ωB97X run on Mg₂Zn₂S₃Se [P3m1] finished: cell volume (8 atoms) = 177.2 Å³
PBE+U run on NaTl₂MnF₆ [I4/mmm] finished: cell volume (20 atoms) = 322.4 Å³
DFT (r2SCAN) run on MgHg2CdS4 [P-4m2] finished: cell volume = 399.7 Å³, number of formula units Z = 2
DFT (r2SCAN) run on YZr₂Rh₃ [P4/mmm] finished: cell volume (6 atoms) = 111.4 Å³
BEEF-vdW run on selenium dioxide [P4₂/mbc] finished: cell volume = 407.5 Å³, number of formula units Z = 8, volume per atom = 16.98 Å³
DFT (PBEsol) run on W₅Mo₂ [C2/m] finished: cell volume (Z = 2) = 218.0 Å³
MACE-MPA-0 (machine-learned potential) run on B2 CoFe finished: cell volume = 23.31 Å³, number of formula units Z = 1
rev-vdW-DF2 run on Bi₂S₂Te [Immm] finished: cell volume = 338.8 Å³, number of atoms in the cell = 10
DFT (PBEsol) run on WO3 [Pm-3m] finished: cell volume = 55.25 Å³, number of atoms in the cell = 4
DFT (PBE) run on Li₂CuTeS₃I [Cm] finished: cell volume (16 atoms) = 387.8 Å³
DFT (r2SCAN) run on cadmium cyanamide [R-3m] finished: cell volume (hexagonal axes, Z = 3) = 158.5 Å³, volume per atom = 13.21 Å³
DFT (LDA) run on LiNa₂BN₂ [I4/mmm] finished: cell volume = 155.1 Å³, number of formula units Z = 2, volume per atom = 12.92 Å³
WC run on Sb₄SiSe₈ [F-43m] finished: cell volume = 1492 Å³, number of atoms in the cell = 52
DFT (r2SCAN) run on Pb₂LuSbO₆ [R-3] finished: cell volume (hexagonal axes, 30 atoms) = 421.2 Å³
DFT (PBEsol) run on V₂Pd₂AgAu [C2] (remark: doubtful) finished: cell volume (12 atoms) = 175.4 Å³, volume per atom = 14.61 Å³
MACE-MPA-0 (machine-learned potential) run on Ca₂MgPAs [Cmc2₁] finished: cell volume (Z = 4) = 489.7 Å³
DFT (PBEsol) run on Co₃Ir [Immm] finished: cell volume (8 atoms) = 92.99 Å³
DFT (r2SCAN) run on WTi2C3 [Cm] finished: cell volume = 127.9 Å³, number of formula units Z = 2
MACE-MPA-0 (machine-learned potential) run on PbZn7O8 [P3m1] finished: cell volume (16 atoms) = 214.4 Å³, volume per atom = 13.40 Å³
vdW-DF-cx run on δ-TiCu [P4/mmm] finished: cell volume (2 atoms) = 27.51 Å³
DFT (r2SCAN) run on TaGe [P6₃/mmc] finished: cell volume = 87.06 Å³, number of formula units Z = 2
hybrid DFT (HSE06) run on Tl₂SrSnTe₄ [I-42m] finished: cell volume (Z = 2) = 568.2 Å³
PET-OMAD-S (machine-learned potential) run on Nb₂CN [I4/mmm] finished: cell volume = 345.0 Å³, number of atoms in the cell = 32
SevenNet-l3i5 (machine-learned potential) run on TiRh [P4/nmm] finished: cell volume = 61.14 Å³, number of formula units Z = 2